Computed values

When a film of SrRuO3(100) [Pnma] on Cu3TaS4(110) [P-43m] is calculated with r2SCAN+rVV10 with HSE06 band edges (remark: this method failed a lab check: a barrier's change between two metals on one substrate), the electron barrier is 1.86 eV and the hole barrier is 0.98 eV.
We ran r2SCAN+rVV10 with HSE06 band edges on a film of NiTe2(0001) [P-3m1] on Nb2O5(100) [C2/c] (remark: this method failed a lab check: a barrier's change between two metals on one substrate) and found that its electron barrier is 0.274 eV and its hole barrier is 3.83 eV.
We ran r2SCAN+rVV10 with HSE06 band edges on a film of ThP(100) [Fm-3m] on InGaO3(11-20) [P63/mmc] (remark: this method failed a lab check: a barrier's change between two metals on one substrate) and found that its electron barrier is -0.42 eV and its hole barrier is 3.71 eV.
When a V2AlC contact to InGaP2(001) is calculated with r2SCAN with HSE06 band edges (remark: this method failed its lab check), the electron barrier is 0.81 eV and the hole barrier is 0.93 eV.
We ran r2SCAN+rVV10 with HSE06 band edges on a film of Ru(10-10) [P63/mmc] on Ba2ZrO4(001) [I4/mmm] (remark: this method failed a lab check: a barrier's change between two metals on one substrate) and found that its electron barrier is 1.11 eV and its hole barrier is 3.50 eV.
We ran r2SCAN+rVV10 with HSE06 band edges on a film of Bi4Se3(0001) [R-3m] on MoS2(0001) [R3m] (remark: this method failed a lab check: a barrier's change between two metals on one substrate) and found that its electron barrier is 0.31 eV and its hole barrier is 1.10 eV.
We ran r2SCAN+rVV10 with HSE06 band edges on a film of Ta5N6(10-10) [P63/mcm] on Rb2PtS2(001) [Immm] (remark: this method failed a lab check: a barrier's change between two metals on one substrate) and found that its electron barrier is 0.313 eV and its hole barrier is 2.10 eV.
When a film of TaAs(001) [I41md] on GaP(100) [F-43m] is calculated with r2SCAN+rVV10 with HSE06 band edges (remark: this method failed a lab check: a barrier's change between two metals on one substrate), the electron barrier is 1.61 eV and the hole barrier is 0.61 eV.